First-principles data

We ran r2SCAN+rVV10 on trigonal Lu4O5Se (space group No. 164) and found that its cell volume (Z = 1) is 141.9 Å³.
We ran GGA-PBEsol on tetragonal ScSi2NbO8 (space group No. 119) and found that its unit-cell volume (Z = 2) is 248.7 Å³.
When orthorhombic MnRh3Sb4 (space group No. 55) is calculated with r2SCAN+rVV10, the unit cell volume (16 atoms) is 313.1 Å³.
When ScOsP (space group P-62m) is calculated with r²SCAN, the volume of the unit cell is 134.5 Å³ and the number of formula units Z is 3.
We ran GGA-PBEsol on hexagonal LaAuPb (space group No. 186) and found that its unit-cell volume is 157.9 Å³, its number of formula units Z is 2 and its volume per atom is 26.31 Å³.
We ran r2SCAN+D4 on triclinic HP2O2F3 (space group No. 2) and found that its cell volume V (Z = 2) is 237.3 Å³.
We ran r²SCAN on high-temperature Ru2Ge3 and found that its volume of the unit cell (20 atoms) is 305.2 Å³.
When NbPdAl (space group Cmcm) is calculated with r²SCAN, the cell volume V is 186.6 Å³ and the number of formula units Z is 4.
When monoclinic Mo4Se5S3 (space group No. 8) is calculated with PET-MAD-S 1.6+D3(BJ) (machine-learned potential), the unit cell volume is 472.3 Å³ and the number of formula units Z is 2.
When monoclinic SeS2 (space group No. 5) is calculated with PBE+D3(BJ), the unit-cell volume (6 atoms) is 142.3 Å³ and the volume per atom is 23.71 Å³.
We ran r²SCAN on cubic Ca3LaP3 (space group No. 198) and found that its unit cell volume (Z = 4) is 691.9 Å³.
When rhombohedral Cd4SnS2Se3 (space group No. 166) is calculated with PET-OMat-S (machine-learned potential), the cell volume (hexagonal axes, 30 atoms) is 700.6 Å³.
When tetragonal NaTl4F12 (space group No. 139) is calculated with r²SCAN, the cell volume is 602.8 Å³, the number of atoms in the cell is 34 and the volume per atom is 17.73 Å³.
When cubic InN is calculated with GFN1-xTB (tight binding), the conventional cell volume is 139.3 Å³, the number of atoms in the cell is 8 and the volume per atom is 17.42 Å³.
We ran HSE06+D3 on monoclinic In2Ga4SeS5 (space group No. 8) and found that its volume of the conventional unit cell (Z = 2) is 580.6 Å³.
We ran r2SCAN+D3(BJ) on PtSe4 (space group P21/c) and found that its unit-cell volume is 226.8 Å³ and its number of formula units Z is 2.
We ran GGA-PBEsol on Sc7TiMo2Al6 (space group C2) and found that its unit-cell volume is 581.8 Å³ and its number of atoms in the cell is 32.
We ran r²SCAN on monoclinic Li3Ti4O9 (space group No. 12) and found that its conventional cell volume (32 atoms) is 315.5 Å³.
When tetragonal KLiTe (space group No. 129) is calculated with GGA-PBE, the conventional cell volume (Z = 2) is 182.1 Å³.
We ran GGA-PBEsol on SnZnS2 (space group P-3m1) and found that its volume of the unit cell is 78.94 Å³ and its number of atoms in the cell is 4.
When tetragonal EuPdGe3 (space group No. 107) is calculated with r²SCAN, the unit-cell volume is 201.0 Å³, the number of atoms in the cell is 10 and the volume per atom is 20.10 Å³.
When Mn5CuAu3 (space group Amm2) is calculated with r²SCAN, the unit-cell volume (Z = 4) is 550.8 Å³ and the volume per atom is 15.30 Å³.
We ran PET-OMAD-S (machine-learned potential) on triclinic MgCd2S2Se (space group No. 1) and found that its cell volume V is 238.5 Å³ and its number of formula units Z is 2.
We ran HSE on Li2ScMgSnSb (space group P3m1) and found that its unit cell volume is 120.1 Å³, its number of atoms in the cell is 6 and its volume per atom is 20.01 Å³.